DFT results

DFT (PBEsol) run on Sr5Si2As in I4/mcm, neutral Sr vacancy (8-fold site), 32-atom cell, from the pure elements (remark: doubtful: it relaxed to a cell whose proportions differ from the given one's by over 8%) finished: formation energy = 1.40 eV
r²SCAN with HSE06 band edges run on Mg4P6N12S in I-43m, no. 217, Al dopant on a Mg site (Al_Mg) finished: zero-phonon line for hole capture in charge state -1 = 5.20 eV, Franck-Condon shift dFC for capture of a hole by a center of charge -1 = 1.62 eV, emission maximum assuming radiative hole capture by a center of charge -1 = 3.58 eV, PL band width W(300 K) for hole capture by the -1 state = 0.78 eV
r²SCAN+rVV10 run on Tl3Tm2BiTe6 in C2/m, no. 12 (remark: 4f levels left out) finished: energy above hull (E_hull) = 5 meV per atom, mass density = 7.87 g/cc, ΔHf (incl. SOC) = -0.864 eV per atom
r²SCAN+rVV10 run on LiVO2(OH)2 in C2 finished: mass density = 2.37 g/cc, energy above the convex hull of competing phases = 75 meV per atom, cohesive energy = 4.76 eV per atom
r²SCAN+DMFT at 600 K with no U on the anions, paramagnetic, at long wavelengths run on TbCrGeO5 in Pbam, no. 55 finished: zero-frequency electronic refractive index n(0) within DMFT = 2.124
DFT (r2SCAN) run on RbTmBeS3 in Cmcm, no. 63 finished: energy separation between the two highest valence bands = 0.00 eV
DFT (r2SCAN) run on Ag2Sn3Se6 in C2/m, no. 12 finished: number of 4d electrons per silver atom in filled states = 9.8, occupied Ag 4d band centre relative to EF = -4.15 eV, number of 5s electrons per tin atom in filled states = 1.5, occupied Sn 5s band centre relative to EF = -7.02 eV, number of 5p electrons per tin atom in filled states = 1.9, number of 4p electrons per selenium atom in filled states = 4.5
hybrid DFT (HSE06) run on Ba2CaBiO6 in Fm-3m, no. 225 finished: calculated single-spin-channel band gap = 4.32 eV